Calculated properties

Task: estimate the MACE-MPA-0 (machine-learned potential) result for trigonal LiGaS₂ (lithium gallium sulfide) (P3m1).
Answer: unit cell volume 82.81 Å³, number of atoms in the cell 4 and volume per atom 20.70 Å³

Task: estimate the LDA result for monoclinic Ti₈Si₂C₃N (Cm).
Answer: unit cell volume (28 atoms) 335.1 Å³

Task: estimate the HSE06 result for orthorhombic MgZnTe₂ (magnesium zinc telluride) (Fdd2).
Answer: unit cell volume 1002 Å³ and number of formula units Z 8

Q: What does PBEsol give for SrGeB2Se6 (P32)?
A: The cell volume is 650.7 Å³ and the number of atoms in the cell is 30.

Task: estimate the PET-OMat-S (machine-learned potential) result for Sr2CdBi2 (Cmc21).
Answer: conventional cell volume (20 atoms) 728.3 Å³ and volume per atom 36.42 Å³

Q: What does PBEsol give for cubic Ta₄C₃N (Pm-3m)?
A: The conventional cell volume is 86.54 Å³ and the number of formula units Z is 1.

Task: estimate the r2SCAN+SOC result for IrCuAl2 (P4/mmm).
Answer: cell volume V (4 atoms) 52.63 Å³

Q: What does r2SCAN give for monoclinic intermetallic Ca₂PdZn (P2₁/m)?
A: The unit-cell volume (8 atoms) is 199.0 Å³.

Q: What does PBEsol give for cubic Ga₄AsP₃ (P-43m)?
A: The cell volume V is 165.5 Å³, the number of formula units Z is 1 and the volume per atom is 20.69 Å³.

Task: estimate the PBE result for rhombohedral CoNi₃Si₄ (cobalt nickel silicide) (R3).
Answer: unit cell volume (hexagonal axes) 270.8 Å³, number of formula units Z 3 and volume per atom 11.28 Å³

Q: What does HSE06 give for triclinic LaY₃Cu₄S₄Te₄ (P1)?
A: The unit cell volume is 354.5 Å³ and the number of formula units Z is 1.

Q: What does r2SCAN+rVV10 give for CdZnS2 (R32)?
A: The volume of the unit cell (hexagonal axes) is 985.3 Å³ and the number of formula units Z is 9.

Q: What does r2SCAN give for La3Hg4Ge (I4/mcm)?
A: The conventional cell volume is 885.8 Å³ and the number of formula units Z is 4.

Task: estimate the LDA result for tetragonal HfGeO₄ (I4₁/amd).
Answer: conventional cell volume (Z = 4) 273.1 Å³ and volume per atom 11.38 Å³

Task: estimate the r2SCAN+rVV10 result for monoclinic CaSeO₄·2H₂O (C2/c).
Answer: conventional cell volume (48 atoms) 513.6 Å³ and volume per atom 10.70 Å³

Q: What does PBE give for HfTiS4 (Cmmm)?
A: The unit cell volume is 256.8 Å³ and the number of atoms in the cell is 12.

Task: estimate the r2SCAN result for Lu5Ge3 (P63/mcm).
Answer: volume of the unit cell 364.2 Å³ and number of atoms in the cell 16

Q: What does r2SCAN+rVV10 give for Pd5Hg3 (Cmmm)?
A: The cell volume V is 264.8 Å³, the number of formula units Z is 2 and the volume per atom is 16.55 Å³.

Q: What does r2SCAN give for tetragonal intermetallic TiRuIrIn (P4₂/mmc)?
A: The unit-cell volume (Z = 2) is 123.9 Å³ and the volume per atom is 15.49 Å³.

Q: What does r2SCAN give for orthorhombic Sr₂PbGeO₄ (Pmm2)?
A: The conventional cell volume is 164.5 Å³, the number of formula units Z is 1 and the volume per atom is 20.56 Å³.

Q: What does LDA give for CaSn2 (Cmcm)?
A: The unit cell volume (12 atoms) is 310.1 Å³.

Task: estimate the TPSS result for cubic intermetallic Nb₃Pd (Pm-3n).
Answer: unit-cell volume (Z = 2) 137.8 Å³

Task: estimate the MACE-MPA-0 (machine-learned potential) result for tetragonal Sr₂RuNbO₆ (strontium ruthenium niobium oxide) (P4/mmm).
Answer: conventional cell volume (10 atoms) 133.3 Å³

Q: What does r2SCAN give for tetragonal intermetallic Lu₂MnPd₂ (P4/mbm)?
A: The unit cell volume is 202.3 Å³, the number of formula units Z is 2 and the volume per atom is 20.23 Å³.

Task: estimate the r2SCAN result for monoclinic Bi₇O₅F₁₁ (C2).
Answer: conventional cell volume (46 atoms) 684.9 Å³

Q: What does r2SCAN give for monoclinic Ba₂Mg₃F₁₀ (barium magnesium fluoride) (C2/m)?
A: The conventional cell volume (Z = 4) is 791.4 Å³.

Q: What does r2SCAN give for tetragonal intermetallic V₅Cr₄Ga (P4/mmm)?
A: The cell volume V (Z = 1) is 130.5 Å³.

Task: estimate the r2SCAN+U result for Ba3VO5 (P4/ncc).
Answer: conventional cell volume (36 atoms) 633.6 Å³ and volume per atom 17.60 Å³

Task: estimate the SevenNet-0 (machine-learned potential) result for orthorhombic ordered IrGe₀.₅Si₀.₅ (Pmm2).
Answer: volume of the conventional unit cell (4 atoms) 58.61 Å³

Q: What does r2SCAN give for WC-type CrC (P-6m2)?
A: The cell volume (Z = 1) is 16.36 Å³.

Q: What does PBEsol give for monoclinic LiRuO₃ (lithium ruthenium oxide) (P2₁/m)?
A: The cell volume is 115.5 Å³, the number of atoms in the cell is 10 and the volume per atom is 11.55 Å³.

Task: estimate the r2SCAN-L result for cubic intermetallic VMo (Fd-3m).
Answer: volume of the conventional unit cell (Z = 8) 232.8 Å³